Calculated properties

Formula & Symmetry & System & Theory & Bulk modulus [GPa] \\
\hline
Ho$_3$Cu$_4$Ge$_4$ & Immm & - & DFT-r2SCAN & 110 \\
Na7VO6 & P42/nnm & - & DFT-r2SCAN & 43 \\
In$_6$PAs$_3$Sb$_2$ & P3m1 & - & DFT-PBEsol & 51 \\
In$_3$O$_4$ & Fd$\bar{3}$m & - & DFT-r2SCAN & 142 \\
La2NiAl10 & I4/mmm & - & DFT-r2SCAN & 81 \\
Sc$_2$MgGeC & P4/mmm & - & DFT-r2SCAN & 103 \\
Y$_3$CuGeS$_7$ & P6$_3$ & - & DFT-r2SCAN & 66 \\
Rb$_2$K$_2$BeAs$_2$ & R$\bar{3}$m & - & DFT-PBEsol & 16 \\
InGaBi$_2$ & Pmm2 & on the lattice of InGaSb2 & DFT-PBEsol & 65 \\
PrFe4P12 & Im-3 & - & PBE0 & 168 \\
Cu$_3$O$_3$F & P$\bar{1}$ & - & DFT-r2SCAN & 105 \\
Mn$_4$CuC$_2$As & P$\bar{6}$m2 & on the lattice of Mn4AuC2As & DFT-r2SCAN & 98 \\